First-principles data

Compound & Space group & Functional & Result \\
\hline
trigonal FeAu$_2$CrS$_4$ & #164 & r2SCAN & hole mass (in the ab plane) 0.78 m_e; hole mass (along c) 0.59 m_e \\
trigonal CsKGeF$_6$ & #149 & r2SCAN & hole mass (along c) 42 m_e \\
monoclinic Ag$_2$MnP$_2$S$_6$ & #15 & r2SCAN+rVV10 & hole mass (at 2° from the normal to the ab plane) 2.8 m_e; hole mass (at 2° from a) 6.6 m_e; hole mass (along b) 14 m_e \\
orthorhombic Ba$_2$MgPuS$_5$ & #36 & r2SCAN+rVV10 & hole mass (along b) 1.1 m_e; hole mass (along a) 5.7 m_e; hole mass (along c) 5.8 m_e \\